{"formula": "delafossite copper(I) gallium oxide", "xc": "DFT (LDA)", "cell volume (hexagonal axes, Z = 3) [Å³]": 129.6}
{"formula": "La-Zn compound La₄Zn₃", "sg": "R3̄", "xc": "DFT (PBEsol)", "unit-cell volume (hexagonal axes, 42 atoms) [Å³]": 1087}
{"formula": "Zn3CdSe4", "sg": "Amm2", "xc": "DFT (r2SCAN)", "volume of the unit cell [Å³]": 407.4, "number of formula units Z": 2}
{"formula": "MgTl2SiTe4", "sg": "I-42m", "xc": "PET-OMAD-S (machine-learned potential)", "cell volume V (Z = 2) [Å³]": 483.2}
{"formula": "hafnium titanium nitride HfTiN", "sg": "Pmn2₁", "xc": "DFT (PBEsol)", "volume of the unit cell (6 atoms) [Å³]": 81.31}
{"formula": "sodium palladium bismuth antimonide Na₈PdBi₇Sb₂", "sg": "Pm", "xc": "r2SCAN+rVV10", "unit cell volume [Å³]": 963.7, "number of atoms in the cell": 36}
{"formula": "chalcopyrite copper gallium selenide", "xc": "SCAN", "unit cell volume [Å³]": 347.0, "number of atoms in the cell": 16}
{"formula": "tin silicide Sn₃Si₅", "sg": "Cm", "xc": "hybrid DFT (HSE06)", "unit-cell volume [Å³]": 401.4, "number of formula units Z": 2, "volume per atom [Å³]": 25.09}
{"formula": "Mg-Eu-Sm-Al compound Mg₄Eu₂SmAl₇", "sg": "Immm", "xc": "PBE+U", "unit cell volume [Å³]": 640.4, "number of atoms in the cell": 28}
{"formula": "InGaPAs", "sg": "P3m1", "xc": "DFT (PBEsol)", "unit cell volume [Å³]": 192.0, "number of formula units Z": 2}
{"formula": "Pb₃H₄Br₂", "sg": "P3̄m1", "xc": "DFT (r2SCAN)", "unit-cell volume [Å³]": 197.2, "number of atoms in the cell": 9}
{"formula": "lanthanum indium antimonide LaIn₁₅Sb₁₆", "sg": "Cm", "xc": "r2SCAN+rVV10", "conventional cell volume [Å³]": 2248, "number of formula units Z": 2, "volume per atom [Å³]": 35.12}
{"formula": "TiMoSSe3", "sg": "P3m1", "xc": "PBE+D3(BJ)", "cell volume (Z = 1) [Å³]": 117.7}
{"formula": "t-zirconium oxide", "xc": "WC", "volume of the unit cell (Z = 2) [Å³]": 66.14}
{"formula": "ordered In₀.₅Al₀.₅N", "sg": "Pmc2₁", "xc": "DFT (PBEsol)", "conventional cell volume (8 atoms) [Å³]": 102.0, "volume per atom [Å³]": 12.75}
{"formula": "potassium gold tin sulfide K₂Au₂SnS₄", "sg": "P1̄", "xc": "revPBE", "cell volume [Å³]": 675.5, "number of atoms in the cell": 18, "volume per atom [Å³]": 37.53}
{"formula": "MgNb2Rh3", "sg": "P4/mmm", "xc": "optB88-vdW", "cell volume V (Z = 1) [Å³]": 94.19}
{"formula": "Ni-Pd-Zn compound NiPd₄Zn₅", "sg": "P4/mmm", "xc": "DFT (r2SCAN)", "conventional cell volume [Å³]": 134.6, "number of atoms in the cell": 10}
{"formula": "indium gallium oxide In₃GaO₆", "sg": "R3", "xc": "CHGNet 0.3.0 (machine-learned potential)", "unit-cell volume (hexagonal axes) [Å³]": 371.4, "number of formula units Z": 3}
{"formula": "Pt-Ni compound PtNi₃", "sg": "R3̄m", "xc": "DFT (PBEsol)", "cell volume V (hexagonal axes) [Å³]": 139.9, "number of formula units Z": 3, "volume per atom [Å³]": 11.66}
{"formula": "matteuccite (NaH₃SO₅)", "xc": "DFT (LDA)", "cell volume (Z = 4) [Å³]": 396.2, "volume per atom [Å³]": 9.905}
{"formula": "Cu-Ag-Zn compound Cu₂AgZn", "sg": "Fm3̄m", "xc": "PET-OMAD-S (machine-learned potential)", "unit cell volume (Z = 4) [Å³]": 211.7}
{"formula": "TaNbC2", "sg": "P-6m2", "xc": "DFT (PBE)", "unit cell volume (4 atoms) [Å³]": 52.72}
{"formula": "sodium titanium nickel sulfide Na₂TiNi₂S₄", "sg": "C2/m", "xc": "SevenNet-0 (machine-learned potential)", "unit-cell volume (Z = 2) [Å³]": 303.7}